Calculated properties

According to r²SCAN, Cs2Ba2PuO6 (cesium barium plutonium oxide) in C2/m, monoclinic has an E_f of -2.56 eV atom⁻¹. According to r²SCAN, Ag3SSe in C2/m, monoclinic has an E_f of -0.03 eV atom⁻¹.